| Compound | Space group | Functional | Remark | Result |
|---|---|---|---|---|
| GeI₈Na₃Tl₃ | No. 166 | r2SCAN+rVV10 | - | energy above hull 37 meV/atom; cohesive energy 2.65 eV/atom; density 5.06 g/cm³; formation energy with spin-orbit coupling -0.867 eV/atom |
| AsCdGeP | No. 24 | r2SCAN | - | energy above hull 6 meV/atom; cohesive energy 2.96 eV/atom; density 5.07 g/cm³ |
| As₂In₂Sr | No. 10 | r2SCAN+rVV10 | - | energy above hull 13 meV/atom; cohesive energy 3.46 eV/atom; density 5.57 g/cm³ |
| C₂₁H₁₄F₂O₂ | No. 2 | r2SCAN+rVV10 | - | energy above hull 255 meV/atom; cohesive energy 5.34 eV/atom; density 1.47 g/cm³ |
| B₂BiNaO₅ | No. 5 | r2SCAN | - | energy above hull 70 meV/atom; cohesive energy 5.45 eV/atom; density 4.58 g/cm³; formation energy with spin-orbit coupling -2.069 eV/atom |
| CdSeO₄·H₂O | No. 14 | r2SCAN | - | energy above hull 0.0 meV/atom; cohesive energy 3.52 eV/atom; density 4.35 g/cm³ |
| Ag₄Mn₃O₈ | No. 155 | r2SCAN+U | - | energy above hull 0.0 meV/atom; density 6.81 g/cm³ |
| Ba₃FeNb₂O₉ | No. 12 | r2SCAN+U | - | energy above hull 0.0 meV/atom; density 6.37 g/cm³ |
| BrHNa₂S | No. 11 | r2SCAN | - | energy above hull 5 meV/atom; cohesive energy 2.96 eV/atom; density 2.54 g/cm³ |
| AlCu₂O₄Sc | No. 164 | r2SCAN | - | energy above hull 83 meV/atom; cohesive energy 5.71 eV/atom; density 4.83 g/cm³ |
| CuO₆PdTe | No. 15 | r2SCAN+U | - | energy above hull 15 meV/atom; density 6.53 g/cm³; formation energy with spin-orbit coupling -0.844 eV/atom |
| Br₅LiNpRb | No. 15 | r2SCAN+U | - | energy above hull 42 meV/atom; density 4.06 g/cm³ |
| FrIO₆Pt | No. 149 | r2SCAN | - | energy above hull 3 meV/atom; density 6.48 g/cm³; formation energy with spin-orbit coupling -0.757 eV/atom |
| FeS₄Zr₂ | No. 8 | r2SCAN | - | energy above hull 25 meV/atom; cohesive energy 5.49 eV/atom; density 4.36 g/cm³ |
| Cl₆Fr₂HoK | No. 225 | r2SCAN+rVV10 | 4f levels left out | energy above hull 0.0 meV/atom; density 4.22 g/cm³; formation energy with spin-orbit coupling -2.528 eV/atom |
| Ba₆OPd₂ | No. 14 | r2SCAN | - | energy above hull 68 meV/atom; cohesive energy 3.44 eV/atom; density 5.17 g/cm³ |